Computed values

Task: estimate the r2SCAN+rVV10 result for the neutral fluorine vacancy in FeRbCs2F6 (No. 225) (30-atom cell) (remark: doubtful: the run may have ended in a false, metastable or unconverged electronic or spin state).
Answer: highest spin moment of any atom 4.074 μB

Task: estimate the HSE06+D3 result for AgYS2 (No. 160).
Answer: mean atomic volume 22.7 A^3/atom

Task: estimate the r2SCAN+U result for AlCr2VO6 (R3).
Answer: net magnetic moment μ 0.20 μ_B/atom

Q: What does r2SCAN+rVV10 give for Al4Mg (No. 164)?
A: The mean atomic volume is 17.0 A^3/atom.

Q: What does r2SCAN meta-GGA give for AlAg3Sr2Ge4 (No. 115)?
A: The Ge 4p orbital occupancy per atom is 3.3 and the mean energy of the filled germanium 4p states measured from the Fermi level is -2.75 eV.

Q: What does r2SCAN meta-GGA give for PtIr3Sr2Sb4 (No. 115)?
A: The partial DOS of Sr 4d states at E_F per eV and Sr atom is 0.34, the partial DOS of Ir 5d states at E_F per eV and Ir atom is 0.57, the partial DOS of Pt 5d states at E_F per eV and Pt atom is 0.39, the partial DOS of Sb 5s states at E_F per eV and Sb atom is 0.028 and the partial DOS of Sb 5p states at E_F per eV and Sb atom is 0.34.

Q: What does r2SCAN meta-GGA give for Ti4WRh3 (P4/mmm)?
A: The partial DOS of Ti 3d states at E_F per eV and Ti atom is 0.84, the partial DOS of W 5d states at E_F per eV and W atom is 0.68 and the partial DOS of Rh 4d states at E_F per eV and Rh atom is 0.57.

Q: What does r2SCAN+rVV10 with HSE06 band edges give for the selenium vacancy in ScSiSe3 (No. 148)?
A: The zero-phonon energy for electron capture at a centre of charge +1 is 1.13 eV, the Franck–Condon relaxation energy on electron trapping by the +1 charge state is 0.66 eV, the mean energy of the phonons coupled to electron capture by a center of charge +1 is 27 meV, the Huang–Rhys factor S (lower bound, electron capture, q = +1) is 24.7, the classical barrier for nonradiative electron capture in the +1 charge state is 0.08 eV and the PL peak position for radiative electron capture by the +1 charge state is 0.46 eV.

Task: estimate the HSE06 hybrid DFT result for Pd3Sr2Ge (No. 166).
Answer: computed energy gap 0.00 eV

Q: What does r2SCAN meta-GGA give for CrIr7 (Fm-3m)?
A: The average DOS within approximately ±0.2 eV of the Fermi level is 0.771 states/eV per atom, the spin polarization P close to the Fermi level is 19.54 % and the highest spin moment of any atom is 2.719 μB.

Task: estimate the r2SCAN meta-GGA result for CoNb2Ge (No. 11).
Answer: elastic tensor component C44 145 GPa, elastic tensor component C55 77.2 GPa, elastic tensor component C66 111 GPa, elastic tensor component C15 -2.7 GPa, elastic tensor component C25 21.6 GPa and elastic tensor component C35 -13.9 GPa

Q: What does HSE06+SOC give for n-type carriers in Ba2GeSe4 (No. 11)?
A: The (PF/τ)_max (300 K) is 5.7 ×10¹⁰ W/(m K² s), the (PF/τ)_max (600 K) is 13 ×10¹⁰ W/(m K² s) and the (PF/τ)_max (900 K) is 19 ×10¹⁰ W/(m K² s).

Q: What does r2SCAN+rVV10 give for MgLaCa2N (No. 123)?
A: The Ca-site V_zz is -5.86 ×10²¹ V/m², the EFG asymmetry (Ca) is 0.14, the absolute value of eQV_zz/h at the calcium nucleus is 5.79 MHz, the highest NQR transition frequency for Ca is 1.24 MHz, the La-site V_zz is -37.2 ×10²¹ V/m² and the EFG asymmetry (La) is 0.00.

Q: What does GGA-PBEsol give for FeVSb (No. 194) (+1.5% uniaxial strain along [1-100])?
A: The mean atomic volume is 14.2 A^3/atom.

Q: What does r2SCAN meta-GGA give for PdMn3Ti4 (No. 123) (-0.8% uniaxial strain along [110]) (remark: doubtful: the cell may not be fully relaxed)?
A: The shortest center-to-vertex distance in the Mn coordination polyhedron is 2.583 angstrom and the longest Mn–X distance (X = first-shell neighbor) is 2.680 angstrom.

Q: What does r2SCAN+rVV10 give for a RbLuO2 (10-14)/BaGeF6 (10-10) junction?
A: The work of separation (WoS) is 0.579 J/m², the minimum atom–atom distance between film and substrate is 2.34 angstrom and the interface dipole is -0.649 eV.

Q: What does r2SCAN meta-GGA give for InB3As2Sb2 (No. 160) (remark: without LO-TO splitting)?
A: The ω_max(Γ) is 646 cm⁻¹.

Task: estimate the r2SCAN+rVV10 result for silicon arsenide (SiAs) (No. 12).
Answer: single-layer thickness (outermost atoms, center to center) 4.80 angstrom, stacking period per layer in the parent crystal 7.04 angstrom and minimum interlayer atom–atom distance 3.70 angstrom

Q: What does r2SCAN meta-GGA give for Fe5Ti (No. 65)?
A: The shear modulus μ is 51 GPa.

Q: What does HSE06 hybrid DFT give for ZrHfCa2SbP3 (No. 6) (at 4 GPa)?
A: The computed energy gap is 0.00 eV.

Q: What does r2SCAN meta-GGA give for Au6LaCa2 (No. 191)?
A: The CIELAB lightness L* is 76, the colour parameter a* is -4, the b* (CIELAB color) is 12 and the CIELAB chroma is 13.

Q: What does r2SCAN meta-GGA give for praseodymium oxytelluride (Pr2O2Te) (No. 139) (at 600 K)?
A: The grain-interior phonon thermal conductivity parallel to a at 100 nm grain size is 3.7 W/(m·K), the lattice thermal conductivity along the b axis within a single 100 nm grain is 3.7 W/(m·K) and the κ_L along c in a single 100 nm grain is 1.2 W/(m·K).

Q: What does r2SCAN shifted to the HSE06 gap give for AgOHF (No. 19)?
A: The RI (long-wavelength limit) is 2.72, the high-frequency relative permittivity is 7.40, the 589 nm refractive index is 3.54, the long-wavelength birefringence is 0.529, the birefringence Δn at 589 nm is 0.435 and the photon energy at which the direct absorption coefficient reaches 1 μm⁻¹ is 1.80 eV.

Task: estimate the MS2 result for Al3InN4 (No. 156).
Answer: computed E_g^dir 1.524 eV